DFT results

r²SCAN+rVV10 predicts that Heusler VRu2Si (external pressure of 7.5 GPa) (remark: not the ground state) has a density of states within about 0.2 eV of the Fermi level of 0.528 states/eV per atom, a mean Fermi velocity of 2.237 10⁵ m/s, a spin polarisation near the Fermi level of 98.50 % and a largest spin moment on one atom of 1.021 μB.

r²SCAN+rVV10 gives a rhombohedral Tl2O(0001)/rhombohedral Al2O3(0001) stack a work of separation of 0.587 J/m², a shortest distance across of 2.75 Å and an interface dipole of -0.344 eV.